monoclinic MoVS4 (space group C2/m) | r²SCAN+D3(BJ) | unit cell volume (Z = 4): 418.5 Å³ | volume per atom: 17.44 Å³
hexagonal Ni2VTe3 (space group P63/mmc) | r²SCAN | unit cell volume (12 atoms): 243.1 Å³
9R Li (space group R-3m) | GGA-PBEsol | conventional cell volume (hexagonal axes): 182.2 Å³ | number of atoms in the cell: 9
AlVO4 (space group I-43d) | r²SCAN | unit cell volume: 1295 Å³ | number of atoms in the cell: 72
Tc4N (space group P2/m) | r²SCAN | unit cell volume: 62.75 Å³ | number of atoms in the cell: 5 | volume per atom: 12.55 Å³
tetragonal Ga2GeTe (space group P-4m2) | r²SCAN | volume of the unit cell (Z = 1): 105.9 Å³
tetragonal CaFe4Pt2 (space group P42/mnm) | r²SCAN | volume of the unit cell (14 atoms): 226.2 Å³
cubic Ti2NbGa (space group Fm-3m) | DFT-LDA | unit cell volume: 246.9 Å³ | number of formula units Z: 4
ZnHgSSe (space group Pmm2) | MACE-MPA-0 (machine-learned potential) | conventional cell volume: 100.8 Å³ | number of formula units Z: 1
orthorhombic CsAgSiC (space group Ama2) | MACE-MPA-0 (machine-learned potential) | volume of the unit cell: 573.1 Å³ | number of formula units Z: 4 | volume per atom: 35.82 Å³
TiWO5 (space group P21/c) | r²SCAN+U | unit cell volume (28 atoms): 314.7 Å³ | volume per atom: 11.24 Å³
orthorhombic BaSbO2Cl (space group Cmcm) | r²SCAN | unit-cell volume (Z = 4): 421.3 Å³
rhombohedral Pd3Sn (space group R-3m) | r²SCAN | conventional cell volume (hexagonal axes, Z = 3): 193.1 Å³
monoclinic Ga2AlAsSb2 (space group Cm) | GGA-PBE | cell volume V: 669.6 Å³ | number of atoms in the cell: 24 | volume per atom: 27.90 Å³
orthorhombic Mg3MnFe2Pt6 (space group Cmmm) | GGA-PBEsol (remark: not the ground state; doubtful: it relaxed to a cell whose proportions differ from the given one's by over 8%) | conventional cell volume (24 atoms): 348.7 Å³ | volume per atom: 14.53 Å³
La3Zn3SbAs2O3 (space group C2/m) | HSE | conventional cell volume: 978.2 Å³ | number of formula units Z: 4
tetragonal LiBeP (space group P4/nmm) | PBE+D3(BJ) | unit-cell volume (6 atoms): 73.84 Å³
AuSbTe2 (space group Cmmm) | r²SCAN | unit cell volume: 216.4 Å³ | number of atoms in the cell: 8
CuPt-ordered GaP0.5As0.5 | GGA-PBE | unit cell volume (hexagonal axes): 266.9 Å³ | number of atoms in the cell: 12
orthorhombic CsNaGeAs2 (space group Ima2) | GGA-PBE | unit cell volume: 715.7 Å³ | number of atoms in the cell: 20 | volume per atom: 35.78 Å³
tetragonal La3Fe2Si2P (space group I4/mmm) | r²SCAN | volume of the unit cell: 372.5 Å³ | number of atoms in the cell: 16
trigonal SnBi2 (space group P-3m1) | r²SCAN+rVV10 | unit-cell volume (3 atoms): 95.25 Å³ | volume per atom: 31.75 Å³
tetragonal Sc4CoRu3C8 (space group I-42m) | HISS | unit cell volume: 352.1 Å³ | number of atoms in the cell: 32 | volume per atom: 11.00 Å³
HfPt2Si2 (space group I4/mmm) | TM | cell volume V (Z = 2): 155.6 Å³